Computed values

* U2ZrS5 (space group Pnma): HSE06 theoretical least direct gap 0.10 eV
* Ba2WN3 (space group P-1): r²SCAN theoretical least direct gap 0.82 eV, theoretical band gap with spin-orbit coupling 0.79 eV
* NaIn(TeO3)2 (space group Pbca): r²SCAN+D4 theoretical least direct gap 3.55 eV
* Gd(NO3)(OH)2 (space group P21): HSE06 theoretical least direct gap 5.60 eV
* Sr$_3$Si$_2$As$_4$ (space group C2/c, monoclinic): GW (G0W0 from r²SCAN) theoretical least direct gap 1.85 eV, quasiparticle weight at valence top 0.77, quasiparticle weight at conduction bottom 0.79, theoretical band gap with spin-orbit coupling 1.82 eV, theoretical least direct gap with spin-orbit coupling 1.82 eV
* ordered Sb$_2$Se$_{0.75}$S$_{2.25}$ (space group P$\bar{1}$, triclinic): HSE06 theoretical least direct gap 1.81 eV
* NaTl$_2$AgF$_6$ (space group R3, rhombohedral): HSE06 theoretical least direct gap 3.72 eV, theoretical band gap with spin-orbit coupling 3.45 eV, theoretical least direct gap with spin-orbit coupling 3.59 eV
* Na$_2$ZnGe$_2$S$_6$ (space group Cc, monoclinic), r²SCAN-relaxed geometry: mBJ theoretical least direct gap 3.39 eV; vs expt.: band gap = 3.25 eV
* Rb$_2$PtI$_2$Br$_4$ (space group I4/mmm, tetragonal): HSE06 theoretical least direct gap 1.54 eV, theoretical band gap with spin-orbit coupling 1.21 eV, theoretical least direct gap with spin-orbit coupling 1.55 eV
* Rb$_2$HgTcCl$_6$ (space group C2/m, monoclinic): r²SCAN+rVV10 theoretical least direct gap 1.80 eV, theoretical band gap with spin-orbit coupling 1.68 eV
* Sr$_3$AlHO$_4$ (space group I4/mcm, tetragonal): GW (G0W0 from r²SCAN) theoretical least direct gap 7.27 eV, quasiparticle weight at valence top 0.78, quasiparticle weight at conduction bottom 0.85, theoretical band gap with spin-orbit coupling 7.27 eV, theoretical least direct gap with spin-orbit coupling 7.27 eV
* Rb$_3$PuSb$_2$Te$_6$ (space group C2/m, monoclinic): HSE06 theoretical least direct gap 1.90 eV
* C$_{20}$H$_{26}$Cl$_4$F$_2$N$_8$P$_4$ (space group P$\bar{1}$, triclinic): HSE06 theoretical least direct gap 4.84 eV, theoretical band gap with spin-orbit coupling 4.80 eV
* InAlS3 (space group Cmc21): r²SCAN+rVV10 theoretical least direct gap 2.58 eV
* Ag$_2$CdSnS$_4$ (space group Pm, monoclinic): HSE06 theoretical least direct gap 0.42 eV, theoretical band gap with spin-orbit coupling 0.42 eV, theoretical least direct gap with spin-orbit coupling 0.42 eV
* Ag2NiVS4 (space group P-42m): r²SCAN theoretical least direct gap 0.32 eV
* monoclinic CsLaSiSe4 (space group #4): HSE06 theoretical least direct gap 3.22 eV, theoretical band gap with spin-orbit coupling 3.07 eV
* Ag$_2$Zn$_2$Mo$_3$O$_{12}$ (space group P1, triclinic): r²SCAN theoretical least direct gap 2.54 eV
* BaPr$_2$PdO$_5$ (space group P4/mbm, tetragonal): HSE06 (remark: 4f levels left out) theoretical least direct gap 4.21 eV
* Si$_{18}$S$_{35}$ (space group P1, triclinic): HSE06 theoretical least direct gap 3.22 eV
* Tl$_3$CrU$_2$S$_6$ (space group C2/m, monoclinic): HSE06 theoretical least direct gap 0.44 eV
* YSc$_5$N$_6$ (space group C2/m, monoclinic): GW (G0W0 from r²SCAN) theoretical least direct gap 1.97 eV, quasiparticle weight at valence top 0.75, quasiparticle weight at conduction bottom 0.78, theoretical band gap with spin-orbit coupling 1.13 eV, theoretical least direct gap with spin-orbit coupling 1.96 eV
* Ba$_2$Al$_3$O$_6$F (space group P$\bar{1}$, triclinic): HSE06 theoretical least direct gap 6.15 eV, theoretical band gap with spin-orbit coupling 6.05 eV
* Rb$_2$SrBeH$_6$ (space group P2$_1$, monoclinic): r²SCAN theoretical least direct gap 3.88 eV